- perovskite CaHfS$_{3}$, interstitial Ca (Ca$_{\mathrm{i}}$), in the growth environment that most promotes this defect: r²SCAN with HSE06 band edges (remark: further charges may be stable) defect formation energy with E$_{F}$ halfway between the VBM and CBM 1.51 eV
- tetragonal SiS$_{2}$ (I$\bar{4}$2d), Al incorporated on the Si sublattice (AlSi), in the growth environment that most promotes this defect: r²SCAN with HSE06 band edges (remark: further charges may be stable) defect formation energy with E$_{F}$ halfway between the VBM and CBM 0.02 eV
- BaGa$_{2}$As$_{2}$ (P2$_{1}$/c), N incorporated on the As sublattice (NAs), 4e site at (0.29, 0.11, 0.97), most favorable growth conditions for the defect: r²SCAN+rVV10 with HSE06 band edges (remark: further charges may be stable) defect formation energy with E$_{F}$ halfway between the VBM and CBM 1.50 eV
- Cu$_{2}$HgGeSeS$_{3}$ (Cm), vacancy on the Cu sublattice (VCu), in the growth environment that most promotes this defect: r²SCAN with HSE06 band edges defect formation energy with E$_{F}$ halfway between the VBM and CBM 0.32 eV
- Ba2Y2O5 (C2/m), F on O's site, site 2a at 0 0 0, in the growth that favours it most: r²SCAN with HSE06 band edges (remark: further charges may be stable) defect formation energy with E$_{F}$ halfway between the VBM and CBM -1.02 eV
- AgBi$_{2}$InS$_{5}$ (Cmc2$_{1}$), Pb incorporated on the Bi sublattice (PbBi), 4a site (0, 0.35, 0.28), most favorable growth conditions for the defect: r²SCAN with HSE06 band edges (remark: further charges may be stable) defect formation energy with E$_{F}$ halfway between the VBM and CBM -0.24 eV
- CuZn$_{2}$AlS$_{4}$ (I$\bar{4}$2m), Mg incorporated on the Al sublattice (MgAl), in the growth environment that most promotes this defect: r²SCAN with HSE06 band edges (remark: further charges may be stable) defect formation energy with E$_{F}$ halfway between the VBM and CBM 0.03 eV
- Cu$_{2}$CdSiTe$_{2}$Se$_{2}$ (Fmm2), N incorporated on the Se sublattice (NSe), in the growth environment that most promotes this defect: r²SCAN+rVV10 with HSE06 band edges defect formation energy with E$_{F}$ halfway between the VBM and CBM 2.87 eV
- AgZnPO$_{4}$ (P2$_{1}$), interstitial Ag (Ag$_{\mathrm{i}}$), host decomposition products as atomic reservoirs: r²SCAN with HSE06 band edges defect formation energy with E$_{F}$ halfway between the VBM and CBM 1.07 eV
- Mg4CdS5 (I-4m2), Cr on Mg's site, site 4e at 0 0 0.4, in the growth that favours it most: r²SCAN with HSE06 band edges defect formation energy with E$_{F}$ halfway between the VBM and CBM 0.95 eV
- Ag$_{4}$HgGe$_{2}$S$_{7}$ (Cc), Al incorporated on the Ge sublattice (AlGe), 4a site (0.35, 0.33, 0.78), most favorable growth conditions for the defect: r²SCAN with HSE06 band edges defect formation energy with E$_{F}$ halfway between the VBM and CBM 0.30 eV
- rutile GeO$_{2}$, C incorporated on the O sublattice (CO), in the growth environment that most promotes this defect: r²SCAN with HSE06 band edges (remark: further charges may be stable) defect formation energy with E$_{F}$ halfway between the VBM and CBM 4.88 eV
- Al2SiO5 (Pnnm), Mg on Al's site, site 4e at 0 0 0.24, in the growth that favours it most: r²SCAN with HSE06 band edges (remark: further charges may be stable) defect formation energy with E$_{F}$ halfway between the VBM and CBM -0.04 eV
- orthorhombic black P, N on a lattice site (NP), in the growth environment that most promotes this defect: r²SCAN+rVV10 with HSE06 band edges defect formation energy with E$_{F}$ halfway between the VBM and CBM 1.73 eV
- K2NiF4-type Sr$_{2}$SnO$_{4}$ (I4/mmm), vacancy on the Sr sublattice (VSr), in the growth environment that most promotes this defect: r²SCAN with HSE06 band edges defect formation energy with E$_{F}$ halfway between the VBM and CBM 1.48 eV
- AgHg$_{2}$GaS$_{4}$ (I$\bar{4}$2m), vacancy on the Hg sublattice (VHg), in the growth environment that most promotes this defect: r²SCAN with HSE06 band edges (remark: further charges may be stable) defect formation energy with E$_{F}$ halfway between the VBM and CBM 1.51 eV
- NdBi$_{2}$O$_{4}$I (P4/mmm), Te incorporated on the I sublattice (TeI), in the growth environment that most promotes this defect: r²SCAN with HSE06 band edges defect formation energy with E$_{F}$ halfway between the VBM and CBM 0.51 eV
- CaCN2 (R-3m), Dy on Ca's site, in the growth that favours it most: r²SCAN with HSE06 band edges (remark: further charges may be stable) defect formation energy with E$_{F}$ halfway between the VBM and CBM 0.41 eV
- CoSbS (Pbca), As incorporated on the S sublattice (AsS), in the growth environment that most promotes this defect: r²SCAN with HSE06 band edges defect formation energy with E$_{F}$ halfway between the VBM and CBM 0.61 eV
- beta-AgVO3 (Cm), Fe on V's site, site 2a at 0.42 0 0.64, in equilibrium with the phases into which the crystal would decompose: r²SCAN with HSE06 band edges (remark: further charges may be stable) defect formation energy with E$_{F}$ halfway between the VBM and CBM 1.59 eV
- antifluorite K2PtCl6 (Fm-3m), F on Cl's site, in equilibrium with the phases into which the crystal would decompose: r²SCAN+rVV10 with HSE06 band edges defect formation energy with E$_{F}$ halfway between the VBM and CBM 0.24 eV
- Cu3AsS4 (Pmn21), S on As's site, in the growth that favours it most: r²SCAN with HSE06 band edges (remark: further charges may be stable) defect formation energy with E$_{F}$ halfway between the VBM and CBM 1.44 eV
- 3C-SiC, Sn incorporated on the C sublattice (SnC), in the growth environment that most promotes this defect: r²SCAN with HSE06 band edges defect formation energy with E$_{F}$ halfway between the VBM and CBM 7.85 eV
- Cu3PSe4 (I-42m), interstitial Cu, in the growth that favours it most: r²SCAN with HSE06 band edges (remark: further charges may be stable) defect formation energy with E$_{F}$ halfway between the VBM and CBM 1.26 eV